Simulation summary

Task: estimate the r2SCAN+rVV10 result for triclinic C<sub>18</sub>H<sub>20</sub>N<sub>2</sub>NiO<sub>4</sub> (P-1, no. 2).
Answer: first-order pressure coefficient of the electronic gap -31.7 meV/GPa, calculated V(dE_g/dV) 0.39 eV, calculated hydrostatic deformation potential of the lowest direct gap (dE/d ln V) 0.37 eV and incompressibility K 12.4 GPa

Task: estimate the r²SCAN result for Zr5Ga3S (P63/mcm).
Answer: modulus of rigidity (G) 79.2 GPa, E-modulus 196 GPa, Poisson's ratio (μ) 0.24, mass density 6.68 g/cm³, incompressibility K 123 GPa and universal elastic anisotropy index 0.03

Task: estimate the r2SCAN+rVV10 result for triclinic C<sub>6</sub>H<sub>20</sub>Br<sub>2</sub>N<sub>2</sub>O<sub>2</sub> (P-1, no. 2).
Answer: magnitude of e²qQ/h at the N site 1.56 MHz, highest N NQR frequency 1.21 MHz, EFG V<sub>zz</sub> (Br) -4.11 ×10²¹ V/m², η of the EFG at Br 0.52, magnitude of e²qQ/h at the Br site 30.7 MHz and highest Br NQR frequency 16.0 MHz

Task: estimate the PBEsol result for TiMnCoGa (F-43m) (-2.4% biaxial strain in the (001) plane).
Answer: V/N 11.8 A^3/atom